Simulation summary

YAcCo4B4 [P4/mmm] by r2SCAN -> ε2 at 0.5 eV excluding the intraband (Drude) term 59, ε2 at 0.75 eV excluding the intraband (Drude) term 35, ε2 at 1 eV excluding the intraband (Drude) term 30, ε2 at 1.25 eV excluding the intraband (Drude) term 24, ε2 at 1.5 eV excluding the intraband (Drude) term 23, ε2 at 2 eV excluding the intraband (Drude) term 16
LaPd2Ag3 [P6/mmm] by r2SCAN -> ε2 at 0.5 eV excluding the intraband (Drude) term 102, ε2 at 0.75 eV excluding the intraband (Drude) term 68, ε2 at 1 eV excluding the intraband (Drude) term 43, ε2 at 1.25 eV excluding the intraband (Drude) term 25, ε2 at 1.5 eV excluding the intraband (Drude) term 15, ε2 at 2 eV excluding the intraband (Drude) term 10
Sr2MgRh3As4 [P-4m2] by r2SCAN -> ε2 at 3 eV excluding the intraband (Drude) term 4.4, ε2 at 5 eV excluding the intraband (Drude) term 7.3
Ca3Ir2Ga4 [C2/m] by r2SCAN -> ε2 at 3 eV excluding the intraband (Drude) term 7.9, ε2 at 5 eV excluding the intraband (Drude) term 6.0
Pd12Bi3Te [P4/mmm] by r2SCAN -> ε2 at 3 eV excluding the intraband (Drude) term 12, ε2 at 5 eV excluding the intraband (Drude) term 7.6
Ti3Rh5 [Pbam] by r2SCAN -> ε2 at 0.5 eV excluding the intraband (Drude) term 52, ε2 at 0.75 eV excluding the intraband (Drude) term 58, ε2 at 1 eV excluding the intraband (Drude) term 37, ε2 at 1.25 eV excluding the intraband (Drude) term 37, ε2 at 1.5 eV excluding the intraband (Drude) term 33, ε2 at 2 eV excluding the intraband (Drude) term 30
ScAu2Zn2 [P21/m] by r2SCAN -> ε2 at 0.5 eV excluding the intraband (Drude) term 59, ε2 at 0.75 eV excluding the intraband (Drude) term 50, ε2 at 1 eV excluding the intraband (Drude) term 41, ε2 at 1.25 eV excluding the intraband (Drude) term 40, ε2 at 1.5 eV excluding the intraband (Drude) term 32, ε2 at 2 eV excluding the intraband (Drude) term 21
La3InAl2 [P-3m1] by r2SCAN -> ε2 at 0.5 eV excluding the intraband (Drude) term 7.3, ε2 at 0.75 eV excluding the intraband (Drude) term 25, ε2 at 1 eV excluding the intraband (Drude) term 46, ε2 at 1.25 eV excluding the intraband (Drude) term 52, ε2 at 1.5 eV excluding the intraband (Drude) term 42, ε2 at 2 eV excluding the intraband (Drude) term 20
Zr6PdPt [I4/mmm] by r2SCAN -> ε2 at 0.5 eV excluding the intraband (Drude) term 91, ε2 at 0.75 eV excluding the intraband (Drude) term 70, ε2 at 1 eV excluding the intraband (Drude) term 46, ε2 at 1.25 eV excluding the intraband (Drude) term 38, ε2 at 1.5 eV excluding the intraband (Drude) term 39, ε2 at 2 eV excluding the intraband (Drude) term 23
Mg15Si [P-6m2] by r2SCAN -> ε2 at 0.5 eV excluding the intraband (Drude) term 151, ε2 at 0.75 eV excluding the intraband (Drude) term 112, ε2 at 1 eV excluding the intraband (Drude) term 81, ε2 at 1.25 eV excluding the intraband (Drude) term 50, ε2 at 1.5 eV excluding the intraband (Drude) term 31, ε2 at 2 eV excluding the intraband (Drude) term 14
CaPd3Al2 [P6/mmm] by r2SCAN -> ε2 at 3 eV excluding the intraband (Drude) term 4.3, ε2 at 5 eV excluding the intraband (Drude) term 4.9
SrRhGa4 [Pmma] by r2SCAN -> ε2 at 0.5 eV excluding the intraband (Drude) term 27, ε2 at 0.75 eV excluding the intraband (Drude) term 19, ε2 at 1 eV excluding the intraband (Drude) term 17, ε2 at 1.25 eV excluding the intraband (Drude) term 21, ε2 at 1.5 eV excluding the intraband (Drude) term 29, ε2 at 2 eV excluding the intraband (Drude) term 28
YbPtSi [Pnma] by r2SCAN -> ε2 at 3 eV excluding the intraband (Drude) term 9.6, ε2 at 5 eV excluding the intraband (Drude) term 7.8
Zr3Si2 [P4/mbm] by r2SCAN -> ε2 at 3 eV excluding the intraband (Drude) term 14, ε2 at 5 eV excluding the intraband (Drude) term 11
Ba2PdZn4Si3 [P-4m2] by r2SCAN -> ε2 at 0.5 eV excluding the intraband (Drude) term 32, ε2 at 0.75 eV excluding the intraband (Drude) term 20, ε2 at 1 eV excluding the intraband (Drude) term 17, ε2 at 1.25 eV excluding the intraband (Drude) term 20, ε2 at 1.5 eV excluding the intraband (Drude) term 16, ε2 at 2 eV excluding the intraband (Drude) term 21
Au4InBi [F-43m] by r2SCAN -> ε2 at 0.5 eV excluding the intraband (Drude) term 99, ε2 at 0.75 eV excluding the intraband (Drude) term 64, ε2 at 1 eV excluding the intraband (Drude) term 41, ε2 at 1.25 eV excluding the intraband (Drude) term 23, ε2 at 1.5 eV excluding the intraband (Drude) term 18, ε2 at 2 eV excluding the intraband (Drude) term 15
YMgPdPt [F-43m] by r2SCAN -> ε2 at 3 eV excluding the intraband (Drude) term 4.8, ε2 at 5 eV excluding the intraband (Drude) term 5.8
CaLaSeS [R3m] by r²SCAN+rVV10 -> ε2 at 0.5 eV excluding the intraband (Drude) term 5.3, ε2 at 0.75 eV excluding the intraband (Drude) term 2.3, ε2 at 1 eV excluding the intraband (Drude) term 7.6, ε2 at 1.25 eV excluding the intraband (Drude) term 2.3, ε2 at 1.5 eV excluding the intraband (Drude) term 1.3, ε2 at 2 eV excluding the intraband (Drude) term 2.3
ordered Hf0.5Zr0.375Ti0.125 [Pmm2] by r2SCAN -> ε2 at 0.5 eV excluding the intraband (Drude) term 63, ε2 at 0.75 eV excluding the intraband (Drude) term 47, ε2 at 1 eV excluding the intraband (Drude) term 40, ε2 at 1.25 eV excluding the intraband (Drude) term 33, ε2 at 1.5 eV excluding the intraband (Drude) term 31, ε2 at 2 eV excluding the intraband (Drude) term 28
MgSc2Ta3N6 [C2/m] by r2SCAN -> ε2 at 3 eV excluding the intraband (Drude) term 4.7, ε2 at 5 eV excluding the intraband (Drude) term 3.6
BaRh2Cu [R-3m] by r2SCAN -> ε2 at 0.5 eV excluding the intraband (Drude) term 49, ε2 at 0.75 eV excluding the intraband (Drude) term 28, ε2 at 1 eV excluding the intraband (Drude) term 52, ε2 at 1.25 eV excluding the intraband (Drude) term 33, ε2 at 1.5 eV excluding the intraband (Drude) term 16, ε2 at 2 eV excluding the intraband (Drude) term 18
Zn28In [I-43m] by r2SCAN -> ε2 at 0.5 eV excluding the intraband (Drude) term 152, ε2 at 0.75 eV excluding the intraband (Drude) term 77, ε2 at 1 eV excluding the intraband (Drude) term 42, ε2 at 1.25 eV excluding the intraband (Drude) term 50, ε2 at 1.5 eV excluding the intraband (Drude) term 41, ε2 at 2 eV excluding the intraband (Drude) term 22
Pd4P [I41/a] by r2SCAN -> ε2 at 3 eV excluding the intraband (Drude) term 10, ε2 at 5 eV excluding the intraband (Drude) term 6.0
Sc6Sn2Ge [P-62m] by r2SCAN -> ε2 at 0.5 eV excluding the intraband (Drude) term 31, ε2 at 0.75 eV excluding the intraband (Drude) term 21, ε2 at 1 eV excluding the intraband (Drude) term 16, ε2 at 1.25 eV excluding the intraband (Drude) term 15, ε2 at 1.5 eV excluding the intraband (Drude) term 17, ε2 at 2 eV excluding the intraband (Drude) term 17
SrCuAl2Si [I4mm] by r2SCAN -> ε2 at 0.5 eV excluding the intraband (Drude) term 37, ε2 at 0.75 eV excluding the intraband (Drude) term 22, ε2 at 1 eV excluding the intraband (Drude) term 16, ε2 at 1.25 eV excluding the intraband (Drude) term 9.9, ε2 at 1.5 eV excluding the intraband (Drude) term 12, ε2 at 2 eV excluding the intraband (Drude) term 16
MgZr3Ti [C2/m] by r2SCAN -> ε2 at 3 eV excluding the intraband (Drude) term 15, ε2 at 5 eV excluding the intraband (Drude) term 6.2
LaNiZnSn2 [P4/nmm] by r2SCAN -> ε2 at 3 eV excluding the intraband (Drude) term 16, ε2 at 5 eV excluding the intraband (Drude) term 7.9
DyMg [Pm-3m] by r2SCAN -> ε2 at 3 eV excluding the intraband (Drude) term 9.4, ε2 at 5 eV excluding the intraband (Drude) term 4.4
PtAlGe [F-43m] by r2SCAN -> ε2 at 0.5 eV excluding the intraband (Drude) term 4.2, ε2 at 0.75 eV excluding the intraband (Drude) term 19, ε2 at 1 eV excluding the intraband (Drude) term 19, ε2 at 1.25 eV excluding the intraband (Drude) term 13, ε2 at 1.5 eV excluding the intraband (Drude) term 11, ε2 at 2 eV excluding the intraband (Drude) term 7.1
Ti2MoAl [Fm-3m] by r2SCAN -> ε2 at 3 eV excluding the intraband (Drude) term 22, ε2 at 5 eV excluding the intraband (Drude) term 7.7
La3ScGe2 [Immm] by r2SCAN -> ε2 at 0.5 eV excluding the intraband (Drude) term 38, ε2 at 0.75 eV excluding the intraband (Drude) term 29, ε2 at 1 eV excluding the intraband (Drude) term 22, ε2 at 1.25 eV excluding the intraband (Drude) term 21, ε2 at 1.5 eV excluding the intraband (Drude) term 21, ε2 at 2 eV excluding the intraband (Drude) term 18
C20H20AsF6O4S8 [P-1] by r²SCAN+rVV10 -> ε2 at 0.5 eV excluding the intraband (Drude) term 0.02, ε2 at 0.75 eV excluding the intraband (Drude) term 0.58, ε2 at 1 eV excluding the intraband (Drude) term 0.67, ε2 at 1.25 eV excluding the intraband (Drude) term 0.80, ε2 at 1.5 eV excluding the intraband (Drude) term 2.3, ε2 at 2 eV excluding the intraband (Drude) term 0.07